TlGa3Al2P6 in P3m1 by DFT-LDA → unit cell volume (12 atoms) 249.8 Å³, volume per atom 20.82 Å³
Sr3PtBi2 in Pnma by r2SCAN+rVV10 → unit cell volume (24 atoms) 786.7 Å³, volume per atom 32.78 Å³
Hf4TiW in Amm2 by r2SCAN meta-GGA → conventional cell volume 244.6 Å³, number of atoms in the cell 12, volume per atom 20.38 Å³
Ni7AuIn4 in P-6m2 by SCAN (remark: doubtful: the cell isn't fully relaxed) → cell volume (Z = 1) 170.7 Å³
Ti6MoSb2 in P-62m by DFT (PBEsol) → unit cell volume (Z = 1) 159.1 Å³, volume per atom 17.68 Å³
Nb2CSi in Pmmn by MACE-MPA-0 (machine-learned potential) → conventional cell volume 112.2 Å³, number of atoms in the cell 8
Ca2Ir2Sn in C2/c by r2SCAN meta-GGA → unit cell volume 448.2 Å³, number of atoms in the cell 20
CuZn(SO4)2 in P21/c by r2SCAN+U → unit-cell volume 275.3 Å³, number of formula units Z 2